Simulation summary

DFT (r2SCAN) run on α-CaH2, at 300 K finished: ω at 50% κ_ph accumulation (100 nm grains) = 143 cm⁻¹, ω at 90% κ_ph accumulation (100 nm grains) = 217 cm⁻¹
DFT (r2SCAN) run on Sr2SnF8 (Cm) finished: volume per atom = 13.4 Å³/atom
r²SCAN+rVV10 run on cubic BaZrO3(100)/tetragonal MgTa2O6(100) interface finished: interface separation energy = 1.48 J/m^2, d_min (film–substrate) = 1.83 Å, dipole-induced potential shift at the interface = -2.04 eV
PBEsol+D3 run on MgCdZnO3 (P3m1) finished: VRH shear modulus G = 22.59 GPa, VRH Young's modulus = 63.71 GPa, elastic stiffness c11 = 158.8 GPa, elastic stiffness c12 = 96.38 GPa, elastic stiffness c13 = 86.16 GPa
r²SCAN+rVV10 run on Sr3Mg2Bi4 (C2/m) finished: stiffness coefficient c11 = 59.2 GPa, stiffness coefficient c12 = 20.1 GPa, stiffness coefficient c13 = 16.6 GPa, stiffness coefficient c22 = 62.7 GPa, stiffness coefficient c23 = 30.8 GPa, stiffness coefficient c33 = 55.7 GPa
MACE-MPA-0 (machine-learned potential) run on GdYO4 (C2/m), C2/m order with 64% unlike pairs finished: VRH shear modulus G = 48.78 GPa, VRH Young's modulus = 132.0 GPa, highest Γ-point phonon frequency of the simulation cell = 874.8 cm⁻¹, energy relative to the Cm ordering = -0.229 meV atom⁻¹, Poisson's ratio (Voigt–Reuss–Hill average) = 0.353, v_L (polycrystal) = 5.817 km s⁻¹
r²SCAN+rVV10 run on KNaPuSe3 (P2_1/m) finished: cohesive energy (E_coh) = 3.83 eV per atom, crystallographic density D_x = 5.35 g/cc, heat of formation with spin-orbit effects included = -1.535 eV per atom
DFT (PBEsol) run on La2CuN3 (Immm), +2.4% biaxial strain in the (100) plane finished: calculated band-gap energy = 0.00 eV
r²SCAN with HSE06 band edges run on ZrO2 (P42/nmc), interstitial Pt, in the growth that favours it most (remark: further charges may be stable) finished: energy of defect formation with the Fermi level at the gap centre = 5.70 eV
DFT (r2SCAN) run on SmPd2Al3(30-31) slab (P6/mmm) finished: surface energy = 1.58 J/m^2
r²SCAN with HSE06's shift run on Ge0.07Sb0.53Te0.13Se0.27 glass (remark: a learned potential made the glass; this method failed a lab check: Tauc gap, between like materials) finished: calculated optical band gap (Tauc) = 0.455 eV
DFT (r2SCAN) run on Ag3In2Sn (Cmcm) finished: hyperbolic bandwidth = 0.00 eV, avg. Im ε_inter for λ from 800 to 2500 nm = 44